At the DFT-LDA level, 1T-titanium(IV) selenide shows a unit cell volume (3 atoms) of 59.20 Å³.
According to GGA-PBEsol, Pb3SiC [Cm] has a unit cell volume (20 atoms) of 508.8 Å³.
According to GGA-PBEsol, trigonal Ru3Pt2Ni [#156] has a unit cell volume (Z = 1) of 81.16 Å³ and a volume per atom of 13.53 Å³.
At the SCAN+rVV10 level, tetragonal Pb2TiNbO6 [#123] shows a unit cell volume of 127.0 Å³, a number of atoms in the cell of 10 and a volume per atom of 12.70 Å³.
At the r2SCAN meta-GGA level, trigonal Ti2AgAl3 [#156] shows a unit cell volume (Z = 1) of 100.0 Å³.
According to r²SCAN+rVV10, trigonal Pt3SSe2Te3 [#156] has a unit cell volume (9 atoms) of 204.6 Å³.
According to r²SCAN+D3(BJ), ZnSiN2 [P-6m2] has a unit cell volume of 45.43 Å³, a number of atoms in the cell of 4 and a volume per atom of 11.36 Å³.
According to HSE06+D3(BJ), Nb4Se3S5 [Cm] has a unit cell volume of 447.4 Å³ and a number of formula units Z of 2.
According to GGA-PBEsol, orthorhombic SrB2Te4 [#66] has a unit cell volume of 767.8 Å³ and a number of formula units Z of 4.
At the MACE-MPA-0 (machine-learned potential) level, rhombohedral YTlSSe [#160] shows a unit cell volume (hexagonal axes, 12 atoms) of 340.1 Å³ and a volume per atom of 28.34 Å³.
According to r²SCAN+D4, monoclinic lutetium oxide hydroxide [#11] has a unit cell volume of 82.08 Å³ and a number of atoms in the cell of 8.
At the r²SCAN+rVV10 level, orthorhombic Ca2BiTaO6 [#25] shows a unit cell volume of 160.8 Å³ and a number of formula units Z of 1.
According to r²SCAN+U, K3MoO5 [P21/c] has a unit cell volume of 679.3 Å³ and a number of formula units Z of 4.
According to r²SCAN+rVV10, tetragonal NbCo2CdP3 [#129] has a unit cell volume (14 atoms) of 204.5 Å³.
At the r2SCAN meta-GGA level, LaIrAl [P-62m] shows a unit cell volume (Z = 3) of 188.6 Å³ and a volume per atom of 20.96 Å³.
According to r²SCAN+rVV10, monoclinic CsLiBe2I3BrCl2 [#5] has a unit cell volume of 1295 Å³ and a number of formula units Z of 4.
At the r²SCAN+rVV10 level, AgIrTe4 [P2/m] shows a unit cell volume of 158.5 Å³ and a number of formula units Z of 1.
At the r²SCAN+U+rVV10 level, Cs3HgMn2Cl9 [R-3m] shows a unit cell volume (hexagonal axes) of 1266 Å³ and a number of formula units Z of 3.
According to DFT-LDA, rutile-type vanadium difluoride has a unit cell volume (Z = 2) of 69.33 Å³.
At the r2SCAN meta-GGA level, monoclinic InGaP2 [#8] shows a unit cell volume of 553.2 Å³ and a number of formula units Z of 6.
According to GAM, rhombohedral SrHfF6 [#148] has a unit cell volume (hexagonal axes, Z = 3) of 523.8 Å³.
According to r²SCAN+rVV10, rhombohedral KBa3NpS6 [#167] has a unit cell volume (hexagonal axes, Z = 6) of 1902 Å³.
According to SevenNet-l3i5 (machine-learned potential), trigonal ordered MoGe0.5Sn0.5 [#156] has a unit cell volume of 82.63 Å³, a number of atoms in the cell of 4 and a volume per atom of 20.66 Å³.
According to r2SCAN meta-GGA, ZrTa2B4 [Immm] has a unit cell volume (14 atoms) of 151.1 Å³ and a volume per atom of 10.79 Å³.
At the SevenNet-l3i5 (machine-learned potential) level, GeO2 [Fm-3m] shows a unit cell volume of 114.6 Å³, a number of formula units Z of 4 and a volume per atom of 9.548 Å³.
At the SevenNet-0 (machine-learned potential) level, PtSi [P213] shows a unit cell volume (8 atoms) of 121.1 Å³.
According to GGA-PBE, trigonal HfTiTaN3 [#156] has a unit cell volume (Z = 1) of 64.45 Å³.
According to r2SCAN meta-GGA, rhombohedral Y3ZrFe8 [#160] has a unit cell volume (hexagonal axes, Z = 3) of 581.8 Å³ and a volume per atom of 16.16 Å³.
At the r2SCAN meta-GGA level, triclinic ZrMo2O5 [#2] shows a unit cell volume (64 atoms) of 760.3 Å³.
According to r2SCAN meta-GGA, monoclinic Zr8N5 [#12] has a unit cell volume (26 atoms) of 387.1 Å³.
According to r²SCAN+rVV10, rhombohedral indium(II) telluride [#166] has a unit cell volume (hexagonal axes) of 431.0 Å³, a number of formula units Z of 6 and a volume per atom of 35.92 Å³.
At the GGA-PBEsol level, tetragonal Y5LiS8 [#82] shows a unit cell volume of 546.9 Å³ and a number of formula units Z of 2.